According to HSE06, a nearest-neighbor Si_Hf–Si_Hf pair in ordered Hf0.5Zr0.5O2 (Pc) (ordered alloy) (remark: some electrons of Si_Hf–Si_Hf(-2) may be the host's own) has a (2-/0) CTL above the VBM of 4.79 eV and a (2-/0) CTL below the CBM of 0.79 eV.
At the HISS level, AgFeO2 (I-42d) shows a frequency of the lowest Γ-point optical mode (negative values denote imaginary frequencies) of 59.24 1/cm.